DFT results

r2SCAN gives Sc2Ru5SnB2 (P4/mbm) a plasma frequency of 3.58 eV, a rms Fermi velocity of 2.85 ×10⁵ m/s, a resistivity times mean free path of 13.2 ×10⁻¹⁶ Ω m², a lowest plasma frequency of 2.34 eV, a highest plasma frequency of 5.24 eV and a resistivity times mean free path along best axis of 7.05 ×10⁻¹⁶ Ω m².
r2SCAN gives Mg2Pt3Zn4 (C2/m, No. 12) a plasma frequency of 6.16 eV, a rms Fermi velocity of 8.52 ×10⁵ m/s, a resistivity times mean free path of 11.5 ×10⁻¹⁶ Ω m², a lowest plasma frequency of 5.84 eV, a highest plasma frequency of 6.39 eV and a resistivity times mean free path along best axis of 10.5 ×10⁻¹⁶ Ω m².
r2SCAN gives ErPdSn (P-62m, No. 189) a plasma frequency of 3.21 eV, a rms Fermi velocity of 5.04 ×10⁵ m/s, a resistivity times mean free path of 24.6 ×10⁻¹⁶ Ω m², a lowest plasma frequency of 2.70 eV, a highest plasma frequency of 4.05 eV and a resistivity times mean free path along best axis of 15.3 ×10⁻¹⁶ Ω m².
r2SCAN gives Sc8AsP3Se4 (R-3m) a plasma frequency of 4.03 eV, a rms Fermi velocity of 5.50 ×10⁵ m/s, a resistivity times mean free path of 17.5 ×10⁻¹⁶ Ω m², a lowest plasma frequency of 3.22 eV, a highest plasma frequency of 4.38 eV and a resistivity times mean free path along best axis of 14.9 ×10⁻¹⁶ Ω m².
r²SCAN+rVV10 predicts that TiTe3 (P2_1/m, No. 11) has a plasma frequency of 3.65 eV, a rms Fermi velocity of 6.50 ×10⁵ m/s, a resistivity times mean free path of 27.5 ×10⁻¹⁶ Ω m², a lowest plasma frequency of 0.80 eV, a highest plasma frequency of 5.71 eV and a resistivity times mean free path along best axis of 13.2 ×10⁻¹⁶ Ω m².
r2SCAN predicts that LiEuLuS3 (C2/m) has a plasma frequency of 0.64 eV, a rms Fermi velocity of 1.23 ×10⁵ m/s, a resistivity times mean free path of 267 ×10⁻¹⁶ Ω m², a lowest plasma frequency of 0.46 eV, a highest plasma frequency of 0.86 eV and a resistivity times mean free path along best axis of 154 ×10⁻¹⁶ Ω m².
r2SCAN predicts that Th2Au3Ga (Pmm2, No. 25) has a plasma frequency of 3.42 eV, a rms Fermi velocity of 4.18 ×10⁵ m/s, a resistivity times mean free path of 19.2 ×10⁻¹⁶ Ω m², a lowest plasma frequency of 2.65 eV, a highest plasma frequency of 4.51 eV and a resistivity times mean free path along best axis of 12.1 ×10⁻¹⁶ Ω m².
r2SCAN gives ZrTiCSb (P-3m1, No. 164) a plasma frequency of 4.43 eV, a rms Fermi velocity of 4.34 ×10⁵ m/s, a resistivity times mean free path of 11.7 ×10⁻¹⁶ Ω m², a lowest plasma frequency of 3.57 eV, a highest plasma frequency of 4.80 eV and a resistivity times mean free path along best axis of 9.72 ×10⁻¹⁶ Ω m².
r2SCAN predicts that La9In3C2 (P-3m1) has a plasma frequency of 2.12 eV, a rms Fermi velocity of 3.12 ×10⁵ m/s, a resistivity times mean free path of 36.7 ×10⁻¹⁶ Ω m², a lowest plasma frequency of 1.93 eV, a highest plasma frequency of 2.21 eV and a resistivity times mean free path along best axis of 33.8 ×10⁻¹⁶ Ω m².
r2SCAN gives TiCoCuZn (F-43m, No. 216) a plasma frequency of 3.66 eV, a rms Fermi velocity of 3.70 ×10⁵ m/s and a resistivity times mean free path of 14.1 ×10⁻¹⁶ Ω m².
r²SCAN+U gives Sr2FeHfO6 (Fm-3m) a plasma frequency of 2.69 eV, a rms Fermi velocity of 5.25 ×10⁵ m/s and a resistivity times mean free path of 36.1 ×10⁻¹⁶ Ω m².
r2SCAN gives Sc6C2AsS3 (C2/m, No. 12) a plasma frequency of 3.14 eV, a rms Fermi velocity of 5.81 ×10⁵ m/s, a resistivity times mean free path of 29.8 ×10⁻¹⁶ Ω m², a lowest plasma frequency of 2.68 eV, a highest plasma frequency of 3.54 eV and a resistivity times mean free path along best axis of 24.1 ×10⁻¹⁶ Ω m².
r2SCAN gives Ba3Rh2In3 (Cmcm, No. 63) a plasma frequency of 2.53 eV, a rms Fermi velocity of 3.30 ×10⁵ m/s, a resistivity times mean free path of 27.2 ×10⁻¹⁶ Ω m², a lowest plasma frequency of 1.66 eV, a highest plasma frequency of 3.25 eV and a resistivity times mean free path along best axis of 17.0 ×10⁻¹⁶ Ω m².
r2SCAN gives LaMgZn2Ga2 (P-3m1, No. 164) a plasma frequency of 4.45 eV, a rms Fermi velocity of 6.17 ×10⁵ m/s, a resistivity times mean free path of 16.7 ×10⁻¹⁶ Ω m², a lowest plasma frequency of 4.35 eV, a highest plasma frequency of 4.62 eV and a resistivity times mean free path along best axis of 15.6 ×10⁻¹⁶ Ω m².
r2SCAN gives L13 Pt3Cu a plasma frequency of 7.41 eV, a rms Fermi velocity of 6.40 ×10⁵ m/s, a resistivity times mean free path of 6.12 ×10⁻¹⁶ Ω m², a lowest plasma frequency of 6.82 eV, a highest plasma frequency of 8.10 eV and a resistivity times mean free path along best axis of 5.21 ×10⁻¹⁶ Ω m².
r2SCAN predicts that HfZrCuIn (P4mm, No. 99) has a plasma frequency of 3.55 eV, a rms Fermi velocity of 3.84 ×10⁵ m/s, a resistivity times mean free path of 16.8 ×10⁻¹⁶ Ω m², a lowest plasma frequency of 3.32 eV, a highest plasma frequency of 3.65 eV and a resistivity times mean free path along best axis of 14.3 ×10⁻¹⁶ Ω m².